Computed values

Formula  Space group  Case  Theory  Remark  Result
aluminum nitride AlN  P4_2/mnm  N vacancy, under the most favorable growth conditions for the defect  r²SCAN with HSE06 band edges  -  formation energy with Fermi level at valence band top (charge +3) -2.44 eV; formation energy with Fermi level at valence band top (charge +1) -1.05 eV; formation energy with Fermi level at valence band top (charge 0) 3.04 eV; formation energy with Fermi level at valence band top (charge -1) 7.77 eV; formation energy with Fermi level at valence band top (charge -2) 13.16 eV
H-LaBO3  P21/m  interstitial O, in the growth that favours it most  r²SCAN with HSE06 band edges  further charges may be stable  formation energy with Fermi level at valence band top (charge +2) 1.81 eV; formation energy with Fermi level at valence band top (charge +1) 1.77 eV; formation energy with Fermi level at valence band top (charge 0) 2.37 eV; formation energy with Fermi level at valence band top (charge -1) 4.30 eV; formation energy with Fermi level at valence band top (charge -2) 6.08 eV
BiMg2O2(PO4)  Pnma  substitutional Al impurity at the Mg site, 4c site (0.4, 0.25, 0.19), most favorable growth conditions for this defect  r²SCAN with HSE06 band edges  further charges may be stable  formation energy with Fermi level at valence band top (charge +1) -1.88 eV; formation energy with Fermi level at valence band top (charge 0) 2.02 eV; formation energy with Fermi level at valence band top (charge -1) 7.32 eV
mercury cadmium sulfide Hg3CdS4  I-42m  Cd vacancy, under the most favorable growth conditions for the defect  r²SCAN+rVV10 with HSE06 band edges  further charges may be stable  formation energy with Fermi level at valence band top (charge +4) -0.17 eV; formation energy with Fermi level at valence band top (charge +3) 0.34 eV; formation energy with Fermi level at valence band top (charge +2) 0.37 eV; formation energy with Fermi level at valence band top (charge 0) 1.44 eV; formation energy with Fermi level at valence band top (charge -2) 2.72 eV
Zn3BeTe4  I-42m  F on Te's site, in the growth that favours it most  r²SCAN+rVV10 with HSE06 band edges  -  formation energy with Fermi level at valence band top (charge +1) 1.59 eV; formation energy with Fermi level at valence band top (charge 0) 3.29 eV; formation energy with Fermi level at valence band top (charge -1) 4.10 eV; formation energy with Fermi level at valence band top (charge -2) 6.09 eV; formation energy with Fermi level at valence band top (charge -3) 8.64 eV
Ga2GeO5  Cmcm  Ge antisite on the Ga site, under the most favorable growth conditions for the defect  r²SCAN with HSE06 band edges  further charges may be stable  formation energy with Fermi level at valence band top (charge +1) -3.12 eV; formation energy with Fermi level at valence band top (charge -1) 6.11 eV
α-FeP4  -  substitutional O impurity at the P site, Wyckoff position 4e (0.35, 0.11, 0.15), at the chemical potential limit most favorable to the defect  r²SCAN with HSE06 band edges  -  formation energy with Fermi level at valence band top (charge +1) 1.16 eV; formation energy with Fermi level at valence band top (charge 0) 2.26 eV; formation energy with Fermi level at valence band top (charge -1) 3.91 eV
CuHg2InS4  Pmn21  In on Hg's site, in the growth that favours it most  r²SCAN with HSE06 band edges  -  formation energy with Fermi level at valence band top (charge +1) -0.60 eV; formation energy with Fermi level at valence band top (charge 0) 0.12 eV
Ag2HgGeS4  I-42m  N on S's site, in the growth that favours it most  r²SCAN with HSE06 band edges  -  formation energy with Fermi level at valence band top (charge -1) 3.98 eV
HoTaO4  C2/c  Ho vacancy, in the growth that favours it most  r²SCAN with HSE06 band edges  -  formation energy with Fermi level at valence band top (charge +2) 3.73 eV; formation energy with Fermi level at valence band top (charge -1) 7.78 eV; formation energy with Fermi level at valence band top (charge -2) 9.03 eV; formation energy with Fermi level at valence band top (charge -3) 10.40 eV
sulvanite Cu3VS4  P-43m  interstitial H, in the growth that favours it most  r²SCAN with HSE06 band edges  -  formation energy with Fermi level at valence band top (charge +1) 1.05 eV; formation energy with Fermi level at valence band top (charge 0) 1.95 eV; formation energy with Fermi level at valence band top (charge -1) 3.93 eV
AgBi2Se3Cl  P21/m  Ag on Bi's site, site 2e at 0.19 0.25 0.93, in the growth that favours it most  r²SCAN+rVV10 with HSE06 band edges  further charges may be stable  formation energy with Fermi level at valence band top (charge 0) 1.70 eV; formation energy with Fermi level at valence band top (charge -1) 1.70 eV; formation energy with Fermi level at valence band top (charge -2) 1.71 eV